r2SCAN meta-GGA run on Li2BaCaP2 in P-3m1, No. 164 finished: isochoric heat capacity (50 K) = 34.8 J/(mol K), isochoric heat capacity (100 K) = 76.8 J/(mol K), isochoric heat capacity (200 K) = 118.8 J/(mol K), isochoric heat capacity (298 K) = 133.8 J/(mol K), isochoric heat capacity (600 K) = 145.2 J/(mol K), isochoric heat capacity (1000 K) = 148.2 J/(mol K)
r2SCAN+rVV10 run on ordered Mg0.25Cd0.75Te in P-43m, No. 215 finished: isochoric heat capacity (50 K) = 24.6 J/(mol K), isochoric heat capacity (100 K) = 38.6 J/(mol K), isochoric heat capacity (200 K) = 46.4 J/(mol K), isochoric heat capacity (298 K) = 48.2 J/(mol K), isochoric heat capacity (600 K) = 49.4 J/(mol K), isochoric heat capacity (1000 K) = 49.8 J/(mol K)
r2SCAN+rVV10 run on Ba2GeTe2Se2 in P2_1/m, No. 11 finished: isochoric heat capacity (50 K) = 93.8 J/(mol K), isochoric heat capacity (100 K) = 138.6 J/(mol K), isochoric heat capacity (200 K) = 163.1 J/(mol K), isochoric heat capacity (298 K) = 168.7 J/(mol K), isochoric heat capacity (600 K) = 172.9 J/(mol K), isochoric heat capacity (1000 K) = 174.3 J/(mol K)
r2SCAN meta-GGA run on monazite-type calcium sulfate (CaSO4) finished: isochoric heat capacity (50 K) = 16.8 J/(mol K), isochoric heat capacity (100 K) = 46.2 J/(mol K), isochoric heat capacity (200 K) = 78.6 J/(mol K), isochoric heat capacity (298 K) = 98.4 J/(mol K), isochoric heat capacity (600 K) = 128.4 J/(mol K), isochoric heat capacity (1000 K) = 141.0 J/(mol K); vs experiment: CaSO4 (anhydrite, Cmcm): heat capacity 23.82 cal/(mol K) (298 K, insoluble form)
r2SCAN+rVV10 run on tetragonal TlS in I4/mcm finished: isochoric heat capacity (50 K) = 24.6 J/(mol K), isochoric heat capacity (100 K) = 36.4 J/(mol K), isochoric heat capacity (200 K) = 45.2 J/(mol K), isochoric heat capacity (298 K) = 47.6 J/(mol K), isochoric heat capacity (600 K) = 49.2 J/(mol K), isochoric heat capacity (1000 K) = 49.6 J/(mol K)
r2SCAN+rVV10 run on CdAs2 (cadmium diarsenide) in Pna2_1, No. 33 finished: isochoric heat capacity (50 K) = 28.2 J/(mol K), isochoric heat capacity (100 K) = 50.7 J/(mol K), isochoric heat capacity (200 K) = 66.6 J/(mol K), isochoric heat capacity (298 K) = 70.8 J/(mol K), isochoric heat capacity (600 K) = 73.8 J/(mol K), isochoric heat capacity (1000 K) = 74.4 J/(mol K)
r2SCAN+U run on ZnCoF4 in P2_1/c, No. 14 finished: isochoric heat capacity (50 K) = 22.2 J/(mol K), isochoric heat capacity (100 K) = 62.4 J/(mol K), isochoric heat capacity (200 K) = 109.8 J/(mol K), isochoric heat capacity (298 K) = 128.4 J/(mol K), isochoric heat capacity (600 K) = 144.0 J/(mol K), isochoric heat capacity (1000 K) = 147.6 J/(mol K)
r2SCAN meta-GGA run on Rb10SrSn12 in I-43m, No. 217 finished: isochoric heat capacity (50 K) = 380 J/(mol K), isochoric heat capacity (100 K) = 508 J/(mol K), isochoric heat capacity (200 K) = 557 J/(mol K), isochoric heat capacity (298 K) = 566 J/(mol K), isochoric heat capacity (600 K) = 573 J/(mol K), isochoric heat capacity (1000 K) = 573 J/(mol K)
r2SCAN+U run on SrMoO3 in P21/m finished: isochoric heat capacity (50 K) = 17.5 J/(mol K), isochoric heat capacity (100 K) = 46.5 J/(mol K), isochoric heat capacity (200 K) = 83.0 J/(mol K), isochoric heat capacity (298 K) = 100.5 J/(mol K), isochoric heat capacity (600 K) = 117.5 J/(mol K), isochoric heat capacity (1000 K) = 122.0 J/(mol K)
r2SCAN+U run on CoMn2TiO6 in R3 finished: isochoric heat capacity (50 K) = 17 J/(mol K), isochoric heat capacity (100 K) = 66 J/(mol K), isochoric heat capacity (200 K) = 148 J/(mol K), isochoric heat capacity (298 K) = 191 J/(mol K), isochoric heat capacity (600 K) = 232 J/(mol K), isochoric heat capacity (1000 K) = 243 J/(mol K)
r2SCAN meta-GGA run on AgHg2BS4 in Pmn2_1, No. 31 finished: isochoric heat capacity (50 K) = 69.6 J/(mol K), isochoric heat capacity (100 K) = 108.8 J/(mol K), isochoric heat capacity (200 K) = 154.4 J/(mol K), isochoric heat capacity (298 K) = 174.4 J/(mol K), isochoric heat capacity (600 K) = 192.0 J/(mol K), isochoric heat capacity (1000 K) = 196.8 J/(mol K)
r2SCAN meta-GGA run on Pt2Si (diplatinum silicide) in I4/mmm, No. 139 finished: isochoric heat capacity (50 K) = 22.5 J/(mol K), isochoric heat capacity (100 K) = 44.1 J/(mol K), isochoric heat capacity (200 K) = 62.4 J/(mol K), isochoric heat capacity (298 K) = 68.4 J/(mol K), isochoric heat capacity (600 K) = 73.2 J/(mol K), isochoric heat capacity (1000 K) = 74.1 J/(mol K)
r2SCAN meta-GGA run on Ba2ZnSbO6 in R-3m, No. 166 finished: isochoric heat capacity (50 K) = 53 J/(mol K), isochoric heat capacity (100 K) = 111 J/(mol K), isochoric heat capacity (200 K) = 177 J/(mol K), isochoric heat capacity (298 K) = 208 J/(mol K), isochoric heat capacity (600 K) = 237 J/(mol K), isochoric heat capacity (1000 K) = 245 J/(mol K)
r2SCAN meta-GGA run on CuAuF6 in P2_1/c, No. 14 finished: isochoric heat capacity (50 K) = 34.4 J/(mol K), isochoric heat capacity (100 K) = 88.0 J/(mol K), isochoric heat capacity (200 K) = 148.0 J/(mol K), isochoric heat capacity (298 K) = 172.0 J/(mol K), isochoric heat capacity (600 K) = 192.0 J/(mol K), isochoric heat capacity (1000 K) = 196.8 J/(mol K)
r2SCAN meta-GGA run on Mg2ZnO3 in Cmc2_1, No. 36 finished: isochoric heat capacity (50 K) = 12.6 J/(mol K), isochoric heat capacity (100 K) = 38.4 J/(mol K), isochoric heat capacity (200 K) = 84.6 J/(mol K), isochoric heat capacity (298 K) = 111.6 J/(mol K), isochoric heat capacity (600 K) = 138.0 J/(mol K), isochoric heat capacity (1000 K) = 145.2 J/(mol K)
r2SCAN+rVV10 run on Ba2PCl in R-3m, No. 166 finished: isochoric heat capacity (50 K) = 46.8 J/(mol K), isochoric heat capacity (100 K) = 77.2 J/(mol K), isochoric heat capacity (200 K) = 92.8 J/(mol K), isochoric heat capacity (298 K) = 96.4 J/(mol K), isochoric heat capacity (600 K) = 98.8 J/(mol K), isochoric heat capacity (1000 K) = 99.6 J/(mol K)
r2SCAN meta-GGA run on Mg2SnSiP4 in I-4, No. 82 finished: isochoric heat capacity (50 K) = 33.6 J/(mol K), isochoric heat capacity (100 K) = 82.4 J/(mol K), isochoric heat capacity (200 K) = 145.6 J/(mol K), isochoric heat capacity (298 K) = 171.2 J/(mol K), isochoric heat capacity (600 K) = 192.0 J/(mol K), isochoric heat capacity (1000 K) = 196.8 J/(mol K)
r2SCAN+rVV10 run on 1T-hafnium diselenide (HfSe2) in P-3m1, No. 164 finished: isochoric heat capacity (50 K) = 26.4 J/(mol K), isochoric heat capacity (100 K) = 52.8 J/(mol K), isochoric heat capacity (200 K) = 68.1 J/(mol K), isochoric heat capacity (298 K) = 71.7 J/(mol K), isochoric heat capacity (600 K) = 74.1 J/(mol K), isochoric heat capacity (1000 K) = 74.4 J/(mol K)
r2SCAN meta-GGA run on Mg3IrO6 in R-3, No. 148 finished: isochoric heat capacity (50 K) = 16 J/(mol K), isochoric heat capacity (100 K) = 61 J/(mol K), isochoric heat capacity (200 K) = 143 J/(mol K), isochoric heat capacity (298 K) = 186 J/(mol K), isochoric heat capacity (600 K) = 230 J/(mol K), isochoric heat capacity (1000 K) = 242 J/(mol K)
r2SCAN meta-GGA run on B1 zirconium nitride (ZrN) finished: isochoric heat capacity (50 K) = 4.6 J/(mol K), isochoric heat capacity (100 K) = 16.2 J/(mol K), isochoric heat capacity (200 K) = 31.8 J/(mol K), isochoric heat capacity (298 K) = 39.8 J/(mol K), isochoric heat capacity (600 K) = 47.0 J/(mol K), isochoric heat capacity (1000 K) = 48.8 J/(mol K); vs experiment: heat capacity 40.4 J/(mol K) (B1, 298 K)
r2SCAN meta-GGA run on YAB (YAl3(BO3)4) in R32 finished: isochoric heat capacity (50 K) = 18 J/(mol K), isochoric heat capacity (100 K) = 78 J/(mol K), isochoric heat capacity (200 K) = 204 J/(mol K), isochoric heat capacity (298 K) = 290 J/(mol K), isochoric heat capacity (600 K) = 412 J/(mol K), isochoric heat capacity (1000 K) = 462 J/(mol K); vs experiment: heat capacity 274 J/(mol K) (single crystal, 298 K)
r2SCAN meta-GGA run on BaSr2Si3O9 in P-1, No. 2 finished: isochoric heat capacity (50 K) = 54 J/(mol K), isochoric heat capacity (100 K) = 122 J/(mol K), isochoric heat capacity (200 K) = 208 J/(mol K), isochoric heat capacity (298 K) = 261 J/(mol K), isochoric heat capacity (600 K) = 332 J/(mol K), isochoric heat capacity (1000 K) = 357 J/(mol K)
r2SCAN meta-GGA run on KOsF6 (potassium hexafluoroosmate(V)) in R-3, No. 148 finished: isochoric heat capacity (50 K) = 53.6 J/(mol K), isochoric heat capacity (100 K) = 97.6 J/(mol K), isochoric heat capacity (200 K) = 142.4 J/(mol K), isochoric heat capacity (298 K) = 164.8 J/(mol K), isochoric heat capacity (600 K) = 188.8 J/(mol K), isochoric heat capacity (1000 K) = 195.2 J/(mol K)
r2SCAN+rVV10 run on matlockite-type calcium hydride bromide (CaHBr) finished: isochoric heat capacity (50 K) = 18.3 J/(mol K), isochoric heat capacity (100 K) = 35.7 J/(mol K), isochoric heat capacity (200 K) = 46.8 J/(mol K), isochoric heat capacity (298 K) = 53.4 J/(mol K), isochoric heat capacity (600 K) = 65.7 J/(mol K), isochoric heat capacity (1000 K) = 71.1 J/(mol K)